Calculated properties

r²SCAN run on BaSrZn₂O₂Se₂ (space group #156), for T = 300 K finished: median mean free path (MFP) of heat-conducting phonons = 15 nm, median speed of heat-carrying phonons = 1.9 km/s, median τ_ph (heat carriers) = 8.9 ps
r²SCAN run on Ba3Ga2N4 (space group Pnna), at 300 K finished: median mean free path (MFP) of heat-conducting phonons = 7.6 nm, median speed of heat-carrying phonons = 2.0 km/s, median τ_ph (heat carriers) = 4.7 ps
r²SCAN run on LaSi₃N₅ (space group #19), for T = 300 K finished: median mean free path (MFP) of heat-conducting phonons = 150 nm, median speed of heat-carrying phonons = 3.5 km/s, median τ_ph (heat carriers) = 34 ps
r²SCAN+rVV10 run on SrGaAs (space group Pnma), at 600 K finished: median mean free path (MFP) of heat-conducting phonons = 8.7 nm, median speed of heat-carrying phonons = 2.1 km/s, median τ_ph (heat carriers) = 3.9 ps
r²SCAN+U run on MnSc2SnO6 (space group R3), at 300 K finished: median mean free path (MFP) of heat-conducting phonons = 75 nm, median speed of heat-carrying phonons = 3.6 km/s, median τ_ph (heat carriers) = 16 ps
r²SCAN+U run on NiRhTeO₆ (space group #102), for T = 300 K finished: median mean free path (MFP) of heat-conducting phonons = 90 nm, median speed of heat-carrying phonons = 3.8 km/s, median τ_ph (heat carriers) = 21 ps
r²SCAN+rVV10 run on Ba₂SnTe₂S₂ (space group #11), for T = 600 K finished: median mean free path (MFP) of heat-conducting phonons = 7.0 nm, median speed of heat-carrying phonons = 1.6 km/s, median τ_ph (heat carriers) = 3.9 ps
r²SCAN+rVV10 run on ZrGeTe₄ (space group #36), for T = 600 K finished: median mean free path (MFP) of heat-conducting phonons = 24 nm, median speed of heat-carrying phonons = 1.6 km/s, median τ_ph (heat carriers) = 14 ps
r²SCAN+U run on FeAl₂TeO₈ (space group #65), for T = 300 K finished: median mean free path (MFP) of heat-conducting phonons = 84 nm, median speed of heat-carrying phonons = 4.6 km/s, median τ_ph (heat carriers) = 15 ps
r²SCAN run on K₂ZrGe₂O₇ (space group #15), for T = 300 K finished: median mean free path (MFP) of heat-conducting phonons = 7.9 nm, median speed of heat-carrying phonons = 2.6 km/s, median τ_ph (heat carriers) = 3.4 ps
r²SCAN run on gadolinium yttrium oxide (Gd₃Y₁₃O₂₄) (space group #5), for T = 300 K finished: median mean free path (MFP) of heat-conducting phonons = 140 nm, median speed of heat-carrying phonons = 3.2 km/s, median τ_ph (heat carriers) = 32 ps
r²SCAN+U run on TiVO3 (space group R-3), at 300 K finished: median mean free path (MFP) of heat-conducting phonons = 60 nm, median speed of heat-carrying phonons = 4.1 km/s, median τ_ph (heat carriers) = 12 ps
r²SCAN run on zircon-type yttrium orthophosphate, for T = 300 K finished: median mean free path (MFP) of heat-conducting phonons = 46 nm, median speed of heat-carrying phonons = 4.0 km/s, median τ_ph (heat carriers) = 11 ps
r²SCAN run on K2SbB3O8 (space group P21/c), at 600 K finished: median mean free path (MFP) of heat-conducting phonons = 2.4 nm, median speed of heat-carrying phonons = 2.3 km/s, median τ_ph (heat carriers) = 1.1 ps
r²SCAN run on PdSiF₆ (space group #148), for T = 300 K finished: median mean free path (MFP) of heat-conducting phonons = 49 nm, median speed of heat-carrying phonons = 3.5 km/s, median τ_ph (heat carriers) = 14 ps
r²SCAN run on potassium copper gallium fluoride (KCuGaF₆) (space group #14), for T = 300 K finished: median mean free path (MFP) of heat-conducting phonons = 3.0 nm, median speed of heat-carrying phonons = 2.1 km/s, median τ_ph (heat carriers) = 1.4 ps
r²SCAN run on Y2Pt2O7 (space group Fd-3m), at 300 K finished: median mean free path (MFP) of heat-conducting phonons = 190 nm, median speed of heat-carrying phonons = 3.3 km/s, median τ_ph (heat carriers) = 60 ps
r²SCAN+rVV10 run on ilmenite-type TlSbO₃, for T = 600 K finished: median mean free path (MFP) of heat-conducting phonons = 3.5 nm, median speed of heat-carrying phonons = 2.2 km/s, median τ_ph (heat carriers) = 1.4 ps
r²SCAN run on manganese rhodium titanium selenide (MnRhTiSe₄) (space group #8), for T = 300 K finished: median mean free path (MFP) of heat-conducting phonons = 11 nm, median speed of heat-carrying phonons = 2.1 km/s, median τ_ph (heat carriers) = 4.7 ps
r²SCAN+U run on LiNbO3-type manganese metastannate, for T = 300 K finished: median mean free path (MFP) of heat-conducting phonons = 84 nm, median speed of heat-carrying phonons = 3.4 km/s, median τ_ph (heat carriers) = 19 ps
r²SCAN run on Na2Er2B2TeO10 (space group P21/c), at 300 K finished: median mean free path (MFP) of heat-conducting phonons = 33 nm, median speed of heat-carrying phonons = 2.7 km/s, median τ_ph (heat carriers) = 10 ps
r²SCAN+rVV10 run on barium strontium telluride (Ba₅SrTe₆) (space group #12), for T = 600 K finished: median mean free path (MFP) of heat-conducting phonons = 15 nm, median speed of heat-carrying phonons = 1.6 km/s, median τ_ph (heat carriers) = 8.2 ps
r²SCAN+rVV10 run on Ag2CdSnTe3S (space group Cm), at 300 K finished: median mean free path (MFP) of heat-conducting phonons = 27 nm, median speed of heat-carrying phonons = 1.4 km/s, median τ_ph (heat carriers) = 18 ps
r²SCAN run on Cr₃Pt intermetallic (space group #223), for T = 300 K finished: median mean free path (MFP) of heat-conducting phonons = 48 nm, median speed of heat-carrying phonons = 2.4 km/s, median τ_ph (heat carriers) = 20 ps
r²SCAN run on dolomite-type MgSn(BO₃)₂, for T = 600 K finished: median mean free path (MFP) of heat-conducting phonons = 23 nm, median speed of heat-carrying phonons = 4.0 km/s, median τ_ph (heat carriers) = 5.3 ps
r²SCAN run on SrBiSbO₆ (space group #163), for T = 600 K finished: median mean free path (MFP) of heat-conducting phonons = 19 nm, median speed of heat-carrying phonons = 2.5 km/s, median τ_ph (heat carriers) = 7.1 ps
r²SCAN run on zinc indium aluminum sulfide (ZnInAlS₄) (space group #82), for T = 300 K finished: median mean free path (MFP) of heat-conducting phonons = 150 nm, median speed of heat-carrying phonons = 2.7 km/s, median τ_ph (heat carriers) = 48 ps
r²SCAN run on holmium hydride oxide (HoHO) (space group #216), for T = 600 K finished: median mean free path (MFP) of heat-conducting phonons = 41 nm, median speed of heat-carrying phonons = 3.0 km/s, median τ_ph (heat carriers) = 11 ps
r²SCAN run on RhSbO₄ (space group #14), for T = 600 K finished: median mean free path (MFP) of heat-conducting phonons = 20 nm, median speed of heat-carrying phonons = 3.8 km/s, median τ_ph (heat carriers) = 5.1 ps
r²SCAN+rVV10 run on CdGaSbS (space group R3m), at 300 K finished: median mean free path (MFP) of heat-conducting phonons = 130 nm, median speed of heat-carrying phonons = 2.1 km/s, median τ_ph (heat carriers) = 63 ps
r²SCAN+rVV10 run on ZrSe2 (space group R-3m), at 300 K finished: median mean free path (MFP) of heat-conducting phonons = 69 nm, median speed of heat-carrying phonons = 2.8 km/s, median τ_ph (heat carriers) = 20 ps
r²SCAN run on AIS (AgInS₂) (space group #166), for T = 300 K finished: median mean free path (MFP) of heat-conducting phonons = 16 nm, median speed of heat-carrying phonons = 2.3 km/s, median τ_ph (heat carriers) = 6.5 ps